Computed values

r2SCAN predicts that Zr3IrPtAuZn3 [#174] has a per-atom electron population of the occupied Au(5d) states of 9.6, a gold 5d band centre (filled states only, Fermi level at zero) of -5.28 eV, a per-atom electron population of the occupied Zn(3d) states of 9.9 and a zinc 3d band centre (filled states only, Fermi level at zero) of -7.34 eV.
r²SCAN+U predicts that TlCoScF6 [C2/m] has a per-atom electron population of the occupied Tl(6s) states of 1.9, an occupied Tl 6s band center relative to the valence band maximum of -3.69 eV, a per-atom electron population of the occupied Tl(6p) states of 0.3, an occupied Tl 6p band center relative to the valence band maximum of -4.07 eV, a per-atom electron population of the occupied Co(3d) states of 7.1 and an occupied Co 3d band center relative to the valence band maximum of -2.12 eV.
r²SCAN+U predicts that Bi2CoSbO8 [#65] has a per-atom electron population of the occupied Sb(5s) states of 0.7, an antimony 5s band centre (filled states only, Fermi level at zero) of -9.34 eV, a per-atom electron population of the occupied Sb(5p) states of 1.1, an antimony 5p band centre (filled states only, Fermi level at zero) of -6.02 eV, a per-atom electron population of the occupied O(2p) states of 5.0 and an oxygen 2p band centre (filled states only, Fermi level at zero) of -3.93 eV.
r²SCAN+rVV10 gives C10H8Br2CdN2 [Pban] a per-atom electron population of the occupied C(2p) states of 2.8, an occupied C 2p band center relative to the valence band maximum of -5.08 eV, a per-atom electron population of the occupied Br(4p) states of 5.7 and an occupied Br 4p band center relative to the valence band maximum of -1.12 eV.
r²SCAN+U gives FeAlO(PO4) [P21/c] a per-atom electron population of the occupied Fe(3d) states of 6.2, an occupied Fe 3d band center relative to the valence band maximum of -3.26 eV, a per-atom electron population of the occupied Al(3p) states of 0.7, an occupied Al 3p band center relative to the valence band maximum of -5.79 eV, a per-atom electron population of the occupied P(3p) states of 1.0 and an occupied P 3p band center relative to the valence band maximum of -7.12 eV.
r2SCAN predicts that LaZrCu2 [#123] has a per-atom electron population of the occupied La(5d) states of 2.5, a lanthanum 5d band centre (filled states only, Fermi level at zero) of -1.64 eV, a per-atom electron population of the occupied La(4f) states of 0.2, a lanthanum 4f band centre (filled states only, Fermi level at zero) of -1.32 eV, a per-atom electron population of the occupied Zr(4d) states of 3.2 and a zirconium 4d band centre (filled states only, Fermi level at zero) of -2.05 eV.
r²SCAN+rVV10 gives BaSrMgSe3 [Pnma] a per-atom electron population of the occupied Ba(5p) states of 6.0, an occupied Ba 5p band center relative to the valence band maximum of -12.21 eV, a per-atom electron population of the occupied Se(4p) states of 5.4 and an occupied Se 4p band center relative to the valence band maximum of -1.39 eV.
r²SCAN+U predicts that usovite-type Ba2CaMnV2F14 has a per-atom electron population of the occupied Ba(5p) states of 6.0, an occupied Ba 5p band center relative to the valence band maximum of -11.63 eV, a per-atom electron population of the occupied Mn(3d) states of 5.1, an occupied Mn 3d band center relative to the valence band maximum of -2.06 eV, a per-atom electron population of the occupied V(3d) states of 2.9 and an occupied V 3d band center relative to the valence band maximum of -2.36 eV.